First-principles data

formula & space group & theory & result \\
\hline
Pb4CuSe2Te3 & I4mm & DFT-PBEsol & unit-cell volume (20 atoms) 571.8 Å³ \\
LiSr$_2$Mg$_2$ScN$_4$ & P2$_1$/c, no. 14 & DFT (r2SCAN) & unit-cell volume 582.4 Å³; number of atoms in the cell 40 \\
MgZnSn$_2$Sb$_4$ & I-4, no. 82 & DFT-PBEsol & unit cell volume (16 atoms) 523.5 Å³ \\
Sc$_4$RhAg & F-43m, no. 216 & DFT (r2SCAN) & cell volume V (96 atoms) 1979 Å³ \\
In$_3$HfO$_6$ & R-3, no. 148 & DFT (r2SCAN) & volume of the conventional unit cell (hexagonal axes, Z = 6) 815.4 Å³ \\
Rb2KAu7 & P3m1 & DFT (r2SCAN) & conventional cell volume (Z = 2) 532.0 Å³ \\
AuScS2 & R-3m & hybrid DFT (HSE06) & unit-cell volume (hexagonal axes) 276.0 Å³; number of formula units Z 3 \\
Au$_2$AgAl & P4/mmm, no. 123 & r2SCAN+D3(BJ) & unit cell volume 65.41 Å³; number of formula units Z 1 \\
potassium selenate & I4/mmm, no. 139 & TM & unit cell volume (Z = 2) 190.4 Å³ \\
Cu$_2$InGaSe$_4$ & I-42m, no. 121 & DFT (r2SCAN) & cell volume V 370.0 Å³; number of atoms in the cell 16 \\
lanthanum arsenate & I4$_1$/amd, no. 141 & DFT (r2SCAN) & cell volume (24 atoms) 359.5 Å³ \\
La$_6$Sb$_3$Se$_2$S & C2/m, no. 12 & mBEEF & unit cell volume 747.2 Å³; number of formula units Z 2 \\
Cr2Ru5SiB2 & P4/mbm & DFT (r2SCAN) & unit cell volume 238.0 Å³; number of formula units Z 2 \\
BeCdPb$_2$As$_4$ & I-4, no. 82 & PET-OMAD-S (machine-learned potential) & unit-cell volume (Z = 2) 415.8 Å³ \\
SmGeO & R-3m, no. 166 & DFT (r2SCAN) & cell volume V (hexagonal axes) 336.1 Å³; number of atoms in the cell 18 \\
hcp zinc & P6$_3$/mmc, no. 194 & DFT-PBEsol & volume of the unit cell (2 atoms) 28.09 Å³ \\
Ca3MgSe4 & Pm-3m & r2SCAN+rVV10 & cell volume V 196.6 Å³; number of formula units Z 1 \\
SrNi$_2$Al$_9$ & P6/mmm, no. 191 & DFT (r2SCAN) & unit cell volume 210.0 Å³; number of atoms in the cell 12; volume per atom 17.50 Å³ \\
Ti$_3$Mn$_3$Sn$_2$ & P-6m2, no. 187 & DFT-PBE & unit cell volume (Z = 1) 128.2 Å³ \\
Zr$_5$Te & C2/m, no. 12 & DFT (r2SCAN) & cell volume V (Z = 2) 274.6 Å³ \\
BiSbSe$_3$ & R3m, no. 160 & DFT (LDA) & unit cell volume (hexagonal axes, Z = 3) 396.1 Å³ \\
Ga$_2$PAs & Pmc2$_1$, no. 26 & MACE-MPA-0 (machine-learned potential) & cell volume 178.5 Å³; number of formula units Z 2; volume per atom 22.32 Å³ \\
BaAuCd$_3$ & I4mm, no. 107 & DFT (LDA) & unit cell volume 250.9 Å³; number of atoms in the cell 10; volume per atom 25.09 Å³ \\
C40 niobium disilicide & P6$_2$22, no. 180 & PET-OMat-S (machine-learned potential) & cell volume 133.2 Å³; number of formula units Z 3 \\
Mg8Ga16Si7CAs32 & I-42m & r2SCANh & unit-cell volume 2897 Å³; number of atoms in the cell 128 \\
BaAg$_2$SnS$_4$ & I222, no. 23 & DFT-PBEsol & unit cell volume (Z = 2) 387.9 Å³; volume per atom 24.24 Å³ \\
Sc$_2$ZnHfO$_6$ & R3, no. 146 & r2SCAN+D3(BJ) & unit cell volume (hexagonal axes, 30 atoms) 346.4 Å³ \\
Na2Si2O5 & P21/c & DFT (r2SCAN) & unit cell volume (Z = 4) 485.3 Å³ \\
thortveitite-type scandium pyrogermanate & - & HSEsol & unit cell volume (22 atoms) 268.0 Å³ \\
KLaNb$_2$O$_6$ & P4/mmm, no. 123 & DFT-PBE & volume of the unit cell (10 atoms) 133.2 Å³ \\
TaWGe2Si2 & C2/m & hybrid DFT (HSE06) & unit cell volume (12 atoms) 176.1 Å³ \\
titanium monoselenide & Pnma, no. 62 & DFT-PBEsol & cell volume 134.8 Å³; number of formula units Z 4 \\